Simulation summary

Sr<sub>4</sub>PtAu [P4/mmm, tetragonal] / r2SCAN / shear modulus 8.5 GPa / Young's modulus 23.3 GPa / Poisson ratio 0.37 / density 5.87 g/cm³ / hydrostatic bulk modulus 31.0 GPa / universal anisotropy index 9.5
Mg<sub>4</sub>RhPd<sub>3</sub> [R-3m, rhombohedral] / r2SCAN (remark: metallic, and in good metals electrons carry most of the heat) / bulk over shear modulus 2.11 / longitudinal sound speed 5.07 km/s / transverse sound speed 2.73 km/s / mean sound speed 3.05 km/s / Debye temperature 366 K / minimum lattice thermal conductivity 0.95 W/(m K)
Ca<sub>2</sub>PdF<sub>6</sub> [Cmce, orthorhombic] / r2SCAN / formation energy -3.29 eV per atom
ScZrGa6 [P4/mmm] / r2SCAN / resistivity times mean free path along worst axis 14.5 ×10⁻¹⁶ Ω m²
LiRhSe2 [P-3m1] / PBEsol (remark: doubtful) / mean electron effective mass 0.25 electron masses
Ag<sub>2</sub>SnTeSe<sub>2</sub> [Cmc2<sub>1</sub>, orthorhombic], conduction-band electrons / HSE06+SOC / highest power factor over relaxation time (with a coefficient of at least 100 microvolt per K, 900 K) 5.4 ×10¹⁰ W/(m K² s)
Ba<sub>5</sub>In<sub>4</sub>Bi<sub>5</sub> [P4nc, tetragonal] / r2SCAN+rVV10 / volume 36.4 Å³ per atom
Np<sub>2</sub>Tc<sub>3</sub>Si<sub>4</sub> [P2<sub>1</sub>/c, monoclinic] / r2SCAN / elastic constant (C11) 241 GPa / elastic constant (C12) 71.3 GPa / elastic constant (C13) 102 GPa / elastic constant (C22) 282 GPa / elastic constant (C23) 114 GPa / elastic constant (C33) 232 GPa